MgLiF₃ (space group Im3̄, no. 204) | DFT-r2SCAN | unit cell volume 406.8 Å³ | number of formula units Z 8 | volume per atom 10.17 Å³
CsNbOBrCl3 (space group P1) | DFT-PBEsol | volume of the conventional unit cell 199.9 Å³ | number of formula units Z 1 | volume per atom 28.56 Å³
MnCdTe₂ (space group P3m1, no. 156) | DFT (LDA) (remark: not the ground state) | volume of the unit cell (4 atoms) 126.4 Å³ | volume per atom 31.60 Å³
hexagonal cadmium telluride | PET-OMat-S (machine-learned potential) | cell volume V 145.5 Å³ | number of atoms in the cell 4
IrCuBaAs₂ (space group I4̄m2, no. 119) | DFT-r2SCAN | unit cell volume (Z = 2) 215.1 Å³
zinc-blende indium(III) antimonide | MS2 | cell volume V (Z = 4) 277.6 Å³
AlGaScP₃ (space group C222, no. 21) | PET-OMAD-S (machine-learned potential) | conventional cell volume 529.0 Å³ | number of formula units Z 4
Cd₂Au₅Ag (space group I4/mmm, no. 139) | DFT-HSE06 | volume of the unit cell (16 atoms) 289.7 Å³ | volume per atom 18.10 Å³
PrVO4 (space group I41/amd) | DFT-r2SCAN | unit cell volume 355.4 Å³ | number of atoms in the cell 24
Pb3CrO6 (space group Cmc21) | DFT-r2SCAN | unit cell volume 693.6 Å³ | number of formula units Z 4 | volume per atom 17.34 Å³
Cs3Ga2BTe2S4 (space group C2/c) | r²SCAN+rVV10 | unit cell volume (Z = 4) 1774 Å³ | volume per atom 36.96 Å³
SnRaO₃ (space group P6₃/mmc, no. 194) | r²SCAN+rVV10 | volume of the conventional unit cell 595.6 Å³ | number of atoms in the cell 40
C₁₃H₇N₃Se (space group P2₁, no. 4) | r²SCAN+D4 | conventional cell volume 522.7 Å³ | number of formula units Z 2 | volume per atom 10.89 Å³
zinc(II) selenide (space group P4₂/mnm, no. 136) | DFT-r2SCAN | unit-cell volume (Z = 4) 191.2 Å³ | volume per atom 23.90 Å³
CH₃Cl (space group Cmc2₁, no. 36) | rVV10 | volume of the unit cell 221.8 Å³ | number of atoms in the cell 20 | volume per atom 11.09 Å³
iron(III) oxide-hydroxide (space group P2₁3, no. 198) | r²SCAN+U | volume of the unit cell 126.7 Å³ | number of atoms in the cell 16 | volume per atom 7.920 Å³
Ni₂BO₆N (space group R32, no. 155) | r²SCAN+U | cell volume V (hexagonal axes) 285.0 Å³ | number of formula units Z 3
LaBe2B3O8 (space group Cc) | r²SCAN+rVV10 | volume of the unit cell 454.7 Å³ | number of formula units Z 4
PbSnNb₁₀ (space group C2/m, no. 12) | r²SCAN+SOC | unit cell volume (Z = 2) 448.0 Å³
EuGe2-type calcium disilicide | DFT-PBE | cell volume V (3 atoms) 64.67 Å³ | volume per atom 21.56 Å³
NiAgBaP₂ (space group I4̄m2, no. 119) | DFT-PBEsol | volume of the unit cell (Z = 2) 194.6 Å³
Fe₄LaCa₃C₄ (space group I4mm, no. 107) | HSEsol | cell volume V (24 atoms) 383.5 Å³
palladium metaarsenate (space group P3̄1m, no. 162) | PET-OMat-S (machine-learned potential) | volume of the unit cell (9 atoms) 99.95 Å³ | volume per atom 11.11 Å³
ZnAuMg₂ (space group P4/mmm, no. 123) | DFT-r2SCAN | cell volume V (4 atoms) 69.68 Å³